Co2FeGa (space group Fm-3m) by r²SCAN -> elastic constant (C11) 284 GPa, elastic constant (C12) 163 GPa, elastic constant (C44) 152 GPa
triclinic Ba2Pt7O18 (space group P-1) by r²SCAN -> elastic constant (C11) 244 GPa, elastic constant (C12) 101 GPa, elastic constant (C13) 92.8 GPa, elastic constant (C22) 270 GPa, elastic constant (C23) 105 GPa, elastic constant (C33) 206 GPa
tetragonal samarium chromate(V) (space group I4122) by r²SCAN+U and HSE06 -> elastic constant (C11) 228 GPa, elastic constant (C12) 51.2 GPa, elastic constant (C13) 87.2 GPa, elastic constant (C33) 316 GPa, elastic constant (C44) 45.0 GPa, elastic constant (C66) 11.9 GPa
monoclinic C8H6O5Pb (space group P21/c) by r²SCAN+rVV10 -> elastic constant (C11) 76.1 GPa, elastic constant (C12) 27.6 GPa, elastic constant (C13) 37.3 GPa, elastic constant (C22) 34.7 GPa, elastic constant (C23) 21.8 GPa, elastic constant (C33) 47.8 GPa
tetragonal CaAu2Al4Si (space group P4/nmm) by r²SCAN -> elastic constant (C11) 143 GPa, elastic constant (C12) 72.7 GPa, elastic constant (C13) 77.9 GPa, elastic constant (C33) 163 GPa, elastic constant (C44) 54.8 GPa, elastic constant (C66) 73.0 GPa
monoclinic C2H8N2O7V2Zn2 (space group P21) by r²SCAN+U+rVV10 -> elastic constant (C11) 58.4 GPa, elastic constant (C12) 38.0 GPa, elastic constant (C13) 39.3 GPa, elastic constant (C22) 92.9 GPa, elastic constant (C23) 27.7 GPa, elastic constant (C33) 84.5 GPa
cubic Ti2WAl (space group Fm-3m) by r²SCAN -> elastic constant (C11) 235 GPa, elastic constant (C12) 132 GPa, elastic constant (C44) 70.0 GPa
rhombohedral platinum ditelluride (space group R-3m) by r²SCAN+rVV10 -> elastic constant (C11) 122 GPa, elastic constant (C12) 49.6 GPa, elastic constant (C13) 12.2 GPa, elastic constant (C33) 40.3 GPa, elastic constant (C44) 7.9 GPa, elastic constant (C14) 2.2 GPa